Computed values

holmium tritelluride (#4), (001) surface by r²SCAN+D4 → E_vac − EF 6.21 eV
BPd₂ (#58), (110) surface, thickness t = 6.9 Å by MGGAC → E_vac − EF 4.37 eV
Pd5SnSe2 (I4/mmm), sheet, 2 layers by HSEsol → E_vac − EF 5.15 eV
PtNiAl3 (P3m1), (11-20) surface, 8.2 Å film by WC → E_vac − EF 4.79 eV
La₄N₃S (#166), (01-18) surface by DFT (r2SCAN) → E_vac − EF 1.65 eV
InTi4N5 (R-3m), (0001) surface by DFT (r2SCAN) → E_vac − EF 3.98 eV
Zr6N (P-31m), (10-10) surface by DFT (r2SCAN) → E_vac − EF 3.09 eV
CoIn₅La (#123), (001) surface, LaIn-terminated, with 2 In beneath by DFT (r2SCAN) → E_vac − EF 2.99 eV
InNTi₂ (#160), (11-20) surface, thickness t = 6.1 Å by DFT (LDA) → E_vac − EF 3.63 eV
Co₃GaZr₂ (#194), (10-11) surface, spin-unpolarized by DFT (PBEsol) → E_vac − EF 3.62 eV
half-Heusler BiNiZr, (110) surface, thickness t = 4.4 Å by hybrid DFT (HSE06) → E_vac − EF 4.04 eV
AsCu₃SSe₃ (#8), (110) surface, Cu-terminated, with Se and Cu beneath by DFT (r2SCAN) → E_vac − EF 4.53 eV
Fe₂La₂O₇ (#227), (111) surface, terminated by 3 O, with O and La₃Fe beneath by DFT (r2SCAN) → E_vac − EF 5.35 eV
BaP₄Pd₂ (#139), (110) surface, Ba-terminated, with 2 P beneath by DFT (r2SCAN) → E_vac − EF 1.81 eV
Heusler GaNbNi₂ (#225), (211) surface, spin-unpolarized by DFT (PBEsol) → E_vac − EF 4.43 eV
Ag₈Au₂Zn (#12), (110) surface, thickness t = 7.8 Å by hybrid DFT (HSE06) → E_vac − EF 4.09 eV